crystal; symmetry; method; result
La₄Si₂O₇Se₃; I4₁/amd; r2SCAN; conventional cell volume (Z = 8) 2234 Å³
CoB₂ (cobalt diboride); Pmmn; PET-OMat-S (machine-learned potential); "unit cell volume (Z = 2) 46.35 Å³; volume per atom 7.726 Å³"
KAu2AsO4; I222; HSE06; "cell volume 291.9 Å³; number of formula units Z 2"
NaAg₄Cl₅; I4/mmm; PBEsol; unit cell volume (Z = 2) 409.2 Å³
NaAu₂Cu₂P₄; P3̄m1; LDA; "conventional cell volume 164.8 Å³; number of formula units Z 1"
scheelite-type strontium molybdate; I4₁/a; PBEsol; conventional cell volume (24 atoms) 344.7 Å³
VPt₃; P6₃/mmc; MEAM (force field); "cell volume 115.6 Å³; number of formula units Z 2"
TlCu₂PtO₄; I4/mmm; r2SCAN+rVV10; "unit cell volume 412.5 Å³; number of atoms in the cell 32"
KRbAl₂As₂O; P1̄; SevenNet-0+D3(BJ) (machine-learned potential); unit-cell volume (Z = 2) 327.2 Å³
PbSi₇C₈; P4̄m2; r2SCAN; unit cell volume (Z = 1) 178.5 Å³
Cd₂NiWO₆; R3̄; PBE+U; conventional cell volume (hexagonal axes, Z = 3) 360.9 Å³
Ni₂SbTe; P3̄m1; r2SCAN; "unit-cell volume (8 atoms) 141.5 Å³; volume per atom 17.69 Å³"